First-principles data

Within HSE06 + SOC, the Al<sub>0.6875</sub>Ga<sub>0.3125</sub>As<sub>0.1875</sub>Sb<sub>0.8125</sub>/Al<sub>x</sub>Ga<sub>1−x</sub>Sb (x = 0.4375) interface grown on AlSb(001) is found to have a conduction band offset ΔE<sub>c</sub> (positive if lower in Al<sub>0.6875</sub>Ga<sub>0.3125</sub>As<sub>0.1875</sub>Sb<sub>0.8125</sub>) of 0.011 eV, a valence band offset ΔE<sub>v</sub> (positive if lower in Al<sub>0.4375</sub>Ga<sub>0.5625</sub>Sb) of -0.154 eV, a calculated band gap of Al<sub>0.6875</sub>Ga<sub>0.3125</sub>As<sub>0.1875</sub>Sb<sub>0.8125</sub> of 1.222 eV and a calculated band gap of Al<sub>0.4375</sub>Ga<sub>0.5625</sub>Sb of 1.079 eV.
Within HSE, LiLaSi in P-62m, no. 189 is found to have a calculated E<sub>g</sub> of 0.00 eV.
Y<sub>3</sub>In in P6<sub>3</sub>/mmc, no. 194 was studied in r²SCAN, where its imaginary dielectric function ε<sub>2</sub> (interband only) at 3 eV equals 9.7 and its imaginary dielectric function ε<sub>2</sub> (interband only) at 5 eV equals 7.5.
Within r²SCAN, RbTmO<sub>2</sub> in R-3m, no. 166 (temp. 300 K) is found to have a median heat-carrier speed in the most thermally conductive direction of 1.9 km s⁻¹ and a median relaxation time τ of the heat carriers in the direction of maximum thermal conductivity of 9.1 ps.
MnRuSn4 in I422 was studied in r²SCAN, where its B<sub>0</sub> equals 96 GPa.
Within r2SCAN+rVV10 with HSE06 band edges, PrMg<sub>2</sub>(111)/La<sub>2</sub>GeI<sub>2</sub>(0001) (remark: this method failed a lab check: a barrier's change between two metals on one substrate; 4f levels left out) is found to have an n-type Schottky barrier of -0.11 eV and a p-type Schottky barrier of 0.75 eV.
strontium subnitride in R-3m, no. 166 (lattice parameters set to Ca<sub>2</sub>N values) was studied in rev-vdW-DF2, where its average DOS within approximately ±0.2 eV of the Fermi level equals 0.359 states/eV per atom and its average v<sub>F</sub> equals 4.243 10⁵ m/s.
germanium phosphide in R3m, no. 160 was studied in r2SCAN+rVV10, where its ε′(633 nm) equals 15 and its ε<sub>2</sub> at 633 nm equals 0.48.
Within HSE12, Sb substituting for Se (site 3 of 4) in TiMo3Se8 in Pmm2 (1 in 16) is found to have an average DOS within approximately ±0.4 eV of the Fermi level of 0.304 states/eV per atom.
Ca<sub>2</sub>ScGaS<sub>5</sub> in Cmc2<sub>1</sub>, no. 36 was studied in r²SCAN, where its wavenumber ν̃ of the most intense IR line equals 241 cm-1, its band strength A of the most intense IR absorption equals 779 km/mol, its total intensity of the IR-active modes equals 4556 km/mol and its highest infrared-active longitudinal optical mode frequency equals 423 cm-1.
monoclinic AlNbO4 in C2/m was studied in G0W0@r2SCAN, with spin-orbit coupling where it matters, at 300 K, where its G0W0 electron density-of-states effective mass equals 3.84 mₑ.
A lithium atom occupying a strontium lattice site in Sr<sub>2</sub>(NO<sub>3</sub>)(OH)<sub>3</sub> in P-62m, no. 189 was studied in r2SCAN with HSE06 band edges (remark: further charges may be stable), where its spectral width of the emission at T = 300 K (e⁻ capture, initial q = 0) equals 0.77 eV.